Calculated properties

formula	space group	functional	result
KBiSe2	R-3m	GGA-PBE	unit-cell volume (hexagonal axes, 12 atoms) 376.4 Å³
Na6Mo10O33	P-1	r²SCAN0	unit-cell volume (49 atoms) 664.0 Å³; volume per atom 13.55 Å³
PtP2O7	P21/c	r²SCAN	unit-cell volume (Z = 4) 488.4 Å³
BaPbFeNbO6	F-43m	SCAN0	unit-cell volume (Z = 4) 511.0 Å³
PbSnTe2	P4/mmm	PET-OMat-S (machine-learned potential)	unit-cell volume (4 atoms) 137.1 Å³; volume per atom 34.29 Å³
AlB2-type VB2	P6/mmm	optB88-vdW	unit-cell volume 23.61 Å³; number of atoms in the cell 3
HgZn4SSe4	F222	r²SCAN	unit-cell volume 932.1 Å³; number of formula units Z 4
ScSbO4	P21/c	r²SCAN	unit-cell volume 141.8 Å³; number of formula units Z 2
HgSe	Pmmn	GGA-PBEsol	unit-cell volume 377.8 Å³; number of atoms in the cell 12
CaPdRhP2	I-4m2	LDA	unit-cell volume (Z = 2) 154.3 Å³
LiS	P-6m2	LDA	unit-cell volume 62.92 Å³; number of atoms in the cell 4
Rb2RuBr6	Fm-3m	r²SCAN+rVV10	unit-cell volume (Z = 4) 1104 Å³; volume per atom 30.66 Å³
AgAlSiS4	I-4	HSE06	unit-cell volume 311.5 Å³; number of atoms in the cell 14; volume per atom 22.25 Å³
LaRh2Pd4	I4/mmm	HSE06	unit-cell volume 237.8 Å³; number of atoms in the cell 14
Sc2Zr3N6	C2/m	r²SCAN	unit-cell volume 282.5 Å³; number of formula units Z 2
Y2MnNi3Ge4	C222	PET-OMat-S (machine-learned potential)	unit-cell volume 325.3 Å³; number of atoms in the cell 20; volume per atom 16.26 Å³
Ca2Mn2CuNiAs4	I212121	GGA-PBEsol	unit-cell volume (40 atoms) 683.2 Å³; volume per atom 17.08 Å³
Sr3TiAl2O9	P-3m1	r²SCAN	unit-cell volume (Z = 1) 169.4 Å³; volume per atom 11.29 Å³
PtAl2	I4/mmm	MACE-MPA-0 (machine-learned potential)	unit-cell volume 91.89 Å³; number of formula units Z 2
AlP	Pa-3	GGA-PBEsol	unit-cell volume 298.3 Å³; number of atoms in the cell 16
LiCuSe	P63/mmc	HSE06+D3	unit-cell volume 90.60 Å³; number of formula units Z 2
K2AgCoH6	P-3m1	r²SCAN+rVV10	unit-cell volume (Z = 1) 134.5 Å³
MgHgTe2	C2/m	PET-MAD-S 1.6 (machine-learned potential)	unit-cell volume 249.6 Å³; number of formula units Z 2
Hf2TaS2Se4	P3m1	r²SCAN+rVV10	unit-cell volume (9 atoms) 208.8 Å³